First-principles data

Formula	Symmetry	Method	Mean distance from the Ag site to its 12 nearest neighbours [Å]
Mg2CoZn2Ag	C2/m	r²SCAN	2.778